At the DFT (PBEsol) level, ScTaO4 (Pmn21) shows a cell volume (12 atoms) of 232.1 Å³ and a volume per atom of 19.34 Å³.

According to DFT (PBEsol), ZnCuNiLa (#160) has a volume of the conventional unit cell (hexagonal axes, 12 atoms) of 216.8 Å³.

At the r2SCAN meta-GGA level, RhPdIn2 (P4/mmm) shows a conventional cell volume (4 atoms) of 67.80 Å³.

According to DFT (PBEsol), Cd3PbS4 (Pm-3m) has a unit cell volume (8 atoms) of 168.2 Å³.

According to r2SCAN meta-GGA, CdSr2BaTe4 (#10) has a unit cell volume (Z = 1) of 297.8 Å³.

According to DFT (PBE), TaSTe (F-43m) has a unit cell volume (Z = 16) of 1199 Å³.

According to r2SCAN meta-GGA, Ga5N4 (P3m1) has a cell volume of 111.8 Å³ and a number of atoms in the cell of 9.

At the BEEF-vdW level, half-Heusler PdTiGe shows a volume of the unit cell of 214.4 Å³ and a number of atoms in the cell of 12.

According to PET-MAD-S 1.6 (machine-learned potential), PdCaAs (#187) has a unit cell volume of 63.03 Å³ and a number of atoms in the cell of 3.

At the r2SCAN+rVV10 level, LiBCl4 (#82) shows a conventional cell volume of 265.4 Å³ and a number of formula units Z of 2.

At the DFT (PBEsol) level, Zn3Li2Te4 (#215) shows a cell volume (9 atoms) of 233.8 Å³.

According to DFT (PBEsol), La4O (Pm-3m) has a unit cell volume (Z = 1) of 132.7 Å³ and a volume per atom of 26.54 Å³.

According to r2SCAN meta-GGA, CsSbO2 (#15) has a unit-cell volume (16 atoms) of 385.4 Å³.

At the rSCAN level, wurtzite AlSb shows a cell volume V of 117.6 Å³, a number of formula units Z of 2 and a volume per atom of 29.40 Å³.

At the Stillinger-Weber (force field) level, Cd4Te2SSe (#8) shows a unit cell volume of 478.7 Å³ and a number of formula units Z of 2.

At the r2SCAN meta-GGA level, Al2ZnAs4 (#33) shows a unit-cell volume of 648.8 Å³ and a number of atoms in the cell of 28.